Ti5Ni4Ir intermetallic (space group No. 123)
functional: r2SCAN
formation energy: -0.46 eV per atom

MnPdPtGa intermetallic (space group No. 119)
functional: r2SCAN
states at Fermi level with spin-orbit coupling: 0.29 per eV per atom

neptunium hafnium sulfide (NpHfS4) (space group No. 12)
functional: r2SCAN+rVV10
energy above hull: 86 meV/atom
cohesive energy: 5.73 eV/atom
density: 6.05 g/cm³
formation energy with spin-orbit coupling: -1.742 eV/atom

C2H7CmO8S (space group P-1)
functional: r2SCAN+rVV10
formation energy: -1.43 eV per atom

AgVBr4 (space group C2/c)
functional: r2SCAN+U+rVV10 shifted to the HSE06 gap
theoretical onset above band gap: 0.15 eV
onset of direct absorption at 10 per μm: 2.14 eV
efficiency of an ideal solar cell 0.5 μm thick by direct absorption: 20.6 %

chromium nickel germanide (CrNi14Ge) (space group No. 123)
functional: r2SCAN
field gradient Vzz (Cr): -0.38 ×10²¹ V/m²
field gradient's asymmetry (Cr): 0.00
quadrupole coupling size (Cr): 1.40 MHz
highest NQR line (Cr): 0.698 MHz
field gradient Vzz (Ge): 0.22 ×10²¹ V/m²
field gradient's asymmetry (Ge): 0.00

C14H12CdO8S (space group No. 13)
functional: r2SCAN+rVV10
electron mass (along b): 4.4 m_e
electron mass (at 18° from the normal to the bc plane): 6.1 m_e
electron mass (at 18° from c): 9.5 m_e

hafnium titanium oxide (Hf3TiO8) (space group No. 121), (001) facet, terminated by 2 O over HfTi and, on the other side, terminated by 2 O over 2 Hf
functional: r2SCAN
mean surface energy: 1.33 J/m²
filled surface states above valence top: 0.48 eV
mean tensile surface stress averaged over directions: 3.0 N/m

UOsB4 (space group Cmmm)
functional: r2SCAN
mean Bader charge (U): 1.73 e
mean Bader charge (Os): -0.09 e
mean Bader charge (B): -0.41 e

L12-ordered NiPt3, +4.5% [110]/[001] shear strain
functional: HSE06
theoretical band gap: 0.00 eV

MgPd9Bi2 intermetallic (space group No. 123)
functional: r2SCAN
nearest neighbours (Mg–Pd): 2.79 Å
nearest neighbours (Pd–Pd): 2.79 Å
nearest neighbours (Pd–Bi): 2.83 Å

Ga0.4375In0.5625As/Al0.5Ga0.5As0.75Sb0.25 interface on InP(001)
functional: HSE06 with spin–orbit coupling
electron barrier from the first layer into the second: 0.801 eV
hole barrier from the first layer into the second: -0.043 eV
theoretical first layer's gap: 0.601 eV
theoretical second layer's gap: 1.359 eV